Computed values

crystal & space group & case & experiment & functional & remark & result \\
\hline
hexagonal V5Si3(10-10) slab & - & Si-terminated, with V beneath & - & r2SCAN & - & surface energy 2.52 J/m² \\
Ca3EuSn8 intermetallic & P-3m1 & - & - & r2SCAN & - & density of states within about 0.4 eV of the Fermi level 0.230 states/eV per atom; spin polarisation near the Fermi level 42.98 %; shear modulus (Hill average) 21.10 GPa; Young's modulus (Hill average) 53.97 GPa; elastic constant C11 83.01 GPa; elastic constant C12 34.69 GPa \\
scandium platinum indium germanide Sc2Pt2In3Ge & Cm & - & - & r2SCAN & - & states at Fermi level with spin-orbit coupling 0.24 per eV per atom \\
zinc protactinium bromide Zn2PaBr8 & C2/m & - & - & r2SCAN+rVV10 & - & electrons per atom (filled shells, Zn 3d) 10; band centre from the valence band top (filled shells, Zn 3d) -7.71 eV; electrons per atom (filled shells, Pa 6d) 2.3; electrons per atom (filled shells, Pa 5f) 1.9; band centre from the valence band top (filled shells, Pa 5f) -1.26 eV; electrons per atom (filled shells, Br 4p) 5.4 \\
Sc2GeTe4 & C2/m & Te on Ge's site & - & r2SCAN+rVV10 with HSE06 band edges & further charges may be stable & zero phonon line (hole capture at charge +1) 0.42 eV; relaxation energy (hole capture at charge +1) 0.23 eV; mean phonon energy (hole capture at charge +1) 18 meV; lower bound on the Huang Rhys factor (hole capture at charge +1) 12.6; classical barrier to nonradiative capture (hole capture at charge +1) 0.04 eV \\
calcium copper chloride CaCuCl3 & C2/c & - & - & r2SCAN+rVV10 & - & distance to the next valence band 0.01 eV \\
HfTiNb8 intermetallic & Cmmm & - & - & HSE06 & - & volume 18.2 Å³ per atom \\
La3Pt2B2N3 & I4/mmm & - & - & r2SCAN & - & field gradient Vzz (B) -1.73 ×10²¹ V/m²; field gradient's asymmetry (B) 0.00; quadrupole coupling size (B) 1.70 MHz; highest NQR line (B) 0.848 MHz \\
MnSiF6·6H2O & P-3 & - & - & r2SCAN+U+rVV10 & - & computed least direct gap 4.02 eV \\
VFeCoGa intermetallic & P4_222 & - & - & r2SCAN & doubtful: the cells may be in different spin or electronic states, so their differences needn't come from the stated change & energy of formation -0.21 eV per atom \\
C4H4Mn3O10P2 & P-1 & - & - & r2SCAN+U+rVV10 & - & computed band gap 3.67 eV \\
rhombohedral LaGaO3(10-14) slab & R-3c & O-terminated, with LaGaO beneath & - & r2SCAN & - & filled surface states above valence top 0.26 eV; empty surface states below conduction bottom 0.81 eV; tensile surface stress averaged over directions 1.7 N/m \\
AsSe2 & C2 & - & - & rev-vdW-DF2 & doubtful: it relaxed to a cell whose proportions differ from the given one's by over 8% & hole mass (harmonic mean over directions) 0.201 m_e \\
manganese titanium sulfide MnTiS4 & P2/m & - & - & HSE06 & - & computed least direct gap 0.79 eV \\
Ti3B4(001) on a GeSe(100) substrate & - & - & - & r2SCAN+rVV10 & - & shortest distance across 2.20 Å; interface dipole -0.14 eV \\
Mg2ScWSO5 & P1 & - & - & SCAN+rVV10 & doubtful: it includes the strain energy of another functional's geometry & energy of mixing from Mg2ScWO6 and Mg2ScWS6 in the R3 structure 77.43 meV/atom \\
yttrium gold telluride YAuTe2 & Cm & - & - & HSE06 & - & computed band gap 0.60 eV \\
yttrium indium silicide Y2InSi2 & P4/mbm & - & - & r2SCAN & - & interband ε2 (3 eV) 20; interband ε2 (5 eV) 9.2 \\
La12MgNi6 intermetallic & Im-3 & - & - & r2SCAN & - & bulk modulus 37 GPa \\
Hf4RuCu & P4/mmm & - & - & r2SCAN & - & interband ε2 (0.5 eV) 48; interband ε2 (0.75 eV) 35; interband ε2 (1 eV) 28; interband ε2 (1.25 eV) 27; interband ε2 (1.5 eV) 27; interband ε2 (2 eV) 19 \\
Sr6PdAu3 intermetallic & P2_1/m & - & - & r2SCAN & - & volume 34.4 Å³ per atom \\
rubidium strontium plutonium oxide Rb3SrPu2O9 & Cm & - & - & r2SCAN shifted to the HSE06 gap & - & refractive index at 589 nm (at 29° from a) 2.18; refractive index at 589 nm (along b) 2.25; refractive index at 589 nm (at 29° from c) 2.25 \\
wurtzite MgSe & - & - & MgSe (zinc blende, F-43m): band gap 4.05 eV (300 K) & LDA & - & computed widest gap near the Fermi level 2.416 eV; computed gap between filled and empty levels 2.416 eV \\
AgAu2Sc2InO6 & C2/m & - & - & r2SCAN & - & volume 14.2 Å³ per atom \\
Ca3Ti2O7(100)/Ca2GeO4(010) & - & - & - & r2SCAN+rVV10 with HSE06 band edges & - & valence offset (film less substrate) 1.39 eV; conduction offset (film less substrate) -0.03 eV \\
magnesium molybdenum nitride Mg3MoN4 & Pmn2_1 & iron incorporated on the magnesium sublattice (Fe_{Mg}), site 4b at 0.25 0.33 0.5 & - & HSE06 & - & transition level above valence band (+1/0) 2.20 eV; transition level below conduction band (+1/0) 2.06 eV; transition level above valence band (0/-1) 4.18 eV; transition level below conduction band (0/-1) 0.07 eV \\
Nd2MgRuO6 & P21/c & - & - & r2SCAN & - & mean electron mass 13.00 electron masses \\
strontium calcium nitride SrCaN & P3m1 & - & - & r2SCAN+rVV10 & - & nearest neighbours (Ca–N) 2.45 Å; nearest neighbours (Sr–N) 2.56 Å \\
Sr2STe & R3m & - & - & HSE06+BSE & - & binding energy of the lowest direct exciton 0.381 eV; energy of the lowest bright exciton 2.655 eV; refractive index at 589 nm with excitons 2.637 \\
Zn2B2O5 & P-1 & - & - & r2SCAN & - & electron Frohlich coupling 2.41; electron polaron binding 143 meV; electron polaron mass 0.71 m_e; mean longitudinal polar phonon 57 meV \\
TiRhPtSn intermetallic & I-4m2 & - & - & r2SCAN & - & magnetisation 0.16 T; spin polarisation at Fermi level 24 % \\
K7BaY2B15O30 & R32 & oxygen vacancy (V_{O}), site 18f at 0.01 0.82 0.08, in the growth that favours it most & - & r2SCAN with HSE06 band edges & further charges may be stable & formation energy with Fermi level in mid gap 1.34 eV \\